## Mn₃Ga [P4mm]
r2SCAN meta-GGA results
CIELAB lightness L*: 79
color coordinate a*: -1
colour coordinate b*: 4
metric chroma C*_ab: 4

## MgMn₂F₆ [P4₂/mnm], double counting: following, bands: r2scan, kelvin: 600
r2SCAN+DMFT at 600 K, paramagnetic results
paramagnetic bandgap E_g calculated with DMFT: 6.2 eV
largest long-time local moment (z component, paramagnetic DMFT): 4.93 Bohr magnetons
maximum instantaneous local moment along a single axis (DMFT): 4.93 Bohr magnetons